DFT results

formula, space group, functional, σ_abs/V for a small spherical nanoparticle in water at λ = 400–700 nm [μm²/μm³], σ_abs/V for a small spherical nanoparticle in water at λ = 700–1350 nm [μm²/μm³]
monoclinic ordered AgGa0.75Al0.25, #12, DFT (r2SCAN), 8.0, 2.4
tetragonal VNi4Pd3, #139, DFT (r2SCAN), 11, 2.5
tetragonal Sc4NiAu3, #123, DFT (r2SCAN), 25, 9.9
rock salt lanthanum monosulfide, -, r2SCAN+rVV10, 48, 9.7
monoclinic Ag2ZnAl, #10, DFT (r2SCAN), 11, 3.2
tetragonal Ti5Fe4Co, #123, DFT (r2SCAN), 7.6, 3.8
tetragonal Y2CuGa, #123, DFT (r2SCAN), 17, 5.1
cubic Mg8Sn4Bi, #221, DFT (r2SCAN), 8.4, 8.3
orthorhombic ScZr2TiCo2, #72, DFT (r2SCAN), 10, 5.2
orthorhombic Nb13Ru3, #38, DFT (r2SCAN), 11, 3.1
tetragonal La2SbTe, #123, r2SCAN+rVV10, 12, 14
rhombohedral YScSbSe, #160, r2SCAN+rVV10, 16, 6.1
Y2Sn5, Pmmn, DFT (r2SCAN), 16, 3.9
Sc8CSe3S4, R-3m, DFT (r2SCAN), 24, 14
Sc5Cu2Al4, Pbam, DFT (r2SCAN), 17, 5.2
PdAu2Sb6, P-31m, r2SCAN+rVV10, 12, 3.5
tetragonal MgIn2Ge, #123, DFT (r2SCAN), 6.4, 1.4
orthorhombic Y6Ir5Ag, #71, DFT (r2SCAN), 24, 5.0
monoclinic Y6PSe5, #12, DFT (r2SCAN), 36, 9.3
orthorhombic Y2Al3Sn, #25, DFT (r2SCAN), 14, 3.9
rhombohedral Sc4MgRh2, #166, DFT (r2SCAN), 14, 8.4
cubic BaPd3O4, #223, DFT (r2SCAN), 23, 6.8
tetragonal BaRhIrSi2, #119, DFT (r2SCAN), 19, 5.9
B2 scandium antimonide, -, DFT (r2SCAN), 14, 8.5
LaCu5In7, Imm2, DFT (r2SCAN), 12, 3.1
hexagonal La2PdCuSi2, #187, DFT (r2SCAN), 21, 5.8
orthorhombic Hf3Pd2Si3, #63, DFT (r2SCAN), 13, 4.6
Pd2CuZn5, I4/mmm, DFT (r2SCAN), 28, 2.4
tetragonal Ca5MgZn2, #140, DFT (r2SCAN), 70, 4.4
monoclinic HfZrNi, #8, DFT (r2SCAN), 14, 4.2
orthorhombic Ta2VRu5, #55, DFT (r2SCAN), 6.4, 3.3
monoclinic Au6GaSb2, #12, DFT (r2SCAN), 14, 3.2